rhombohedral silicon oxide phosphate (Si$_{5}$O(PO$_{4}$)$_{6}$) [R-3] by r2SCAN+rVV10 => mean atomic volume 11.9 Å³/atom
tetragonal Mg$_{2}$ZrZn intermetallic [P4mm] by r²SCAN => color coordinate L* 81, CIELAB a* -1, b* (CIELAB color) -3, chroma (C*$_{ab}$) 3
tetragonal rhodium nickel silicide (RhNiSi$_{2}$) [P4mm] by optPBE-vdW => density of states within about 0.4 eV of the Fermi energy 0.391 states/eV per atom
tetragonal PuIrIn$_{5}$ intermetallic [P4/mmm] by r²SCAN => mean net atomic charge of Pu from Bader analysis 1.08 e, mean net atomic charge of Ir from Bader analysis -1.37 e, mean net atomic charge of In from Bader analysis 0.06 e
monoclinic bismuth manganese chloride (Bi$_{2}$MnCl$_{8}$) [C2/m] by r2SCAN+U+rVV10 => energy separation between the spin-up and spin-down valence band maxima 0.78 eV, CBM offset between the two spin channels 0.03 eV
monoclinic nickel molybdenum oxide (NiMoO$_{3}$) [C2] by r2SCAN+U => largest atomic magnetic moment 1.66 μB, net magnetization 0.00 T, lowest energy among non-FM spin configurations, referenced to FM -38 meV per magnetic atom
Sc4ZrRh5 [P4/mmm] by r²SCAN => Sc 3d electron count per atom (filled states) 1.8, band center ε_3d − E$_{F}$ of occupied Sc states -2.80 eV, Zr 4d electron count per atom (filled states) 2.9, band center ε_4d − E$_{F}$ of occupied Zr states -3.29 eV, Rh 4d electron count per atom (filled states) 8.4, band center ε_4d − E$_{F}$ of occupied Rh states -3.10 eV
Si(111) (Fd-3m) covered by Al$_{5}$C$_{3}$N(0001) (P6$_{3}$/mmc), fit 2 by r2SCAN+rVV10 => minimum atom–atom distance between film and substrate 2.03 Å
orthorhombic francium potassium chloride (Fr$_{4}$KCl$_{5}$) [Immm] by r2SCAN+rVV10 => electron effective mass 0.38 m₀
rhombohedral In$_{4}$Al$_{3}$P$_{4}$Sb$_{3}$ [R3m] by r²SCAN => a-axis length 4.250 Å, lattice constant c 73.01 Å, ρ 4.490 g/cc, nearest-neighbor distance averaged over all atoms 2.525 Å
CdS(110) (F-43m)/LaSF(001) (P4/nmm) interface by r2SCAN+rVV10 with HSE06 band edges => barrier height for holes going from CdS to LaSF 0.59 eV, barrier height for electrons going from LaSF to CdS 0.35 eV
orthorhombic magnesium mercury selenide (MgHgSe$_{2}$) [Pmn2$_{1}$] by r2SCAN+rVV10 and r2SCAN => largest squared electromechanical coupling factor for thickness-shear vibration 4.4 %, highest transverse thin-film piezoelectric coefficient e$_{31}$,f 0.43 C/m², highest figure of merit for piezoelectric energy harvesting 1.6 GPa
monoclinic Ca$_{2}$Pt$_{2}$Ga intermetallic [C2/c] by r²SCAN => Ca root mean square displacement (1D RMSD) at 0 K 0.052 Å, Pt root mean square displacement (1D RMSD) at 0 K 0.033 Å, Ga root mean square displacement (1D RMSD) at 0 K 0.043 Å
triclinic C$_{14}$H$_{14}$N$_{2}$ [P-1] by r2SCAN+rVV10 => mean atoms-in-molecules (AIM) basin volume for C 10.8 Å³, mean atoms-in-molecules (AIM) basin volume for H 6.5 Å³, mean atoms-in-molecules (AIM) basin volume for N 13.4 Å³
rhombohedral CdSc$_{8}$Hf$_{3}$Zr$_{4}$N$_{16}$ [R3m] by r²SCAN => lowest of the three principal plasma energies 3.95 eV, E$_{p}$,mid/E$_{p}$,max of the three principal plasma energies 1, flat-surface solar absorptance 43 %, visible light transmittance of a film 10 nm thick 90 %, Q$_{LSP}$ (−ε′/ε″) at 633 nm 1.27, reflectivity at 633 nm 53 %
monoclinic barium neptunium chloride (Ba$_{2}$NpCl$_{8}$) [C2/m] by r2SCAN+rVV10 => electron effective mass 15.00 m₀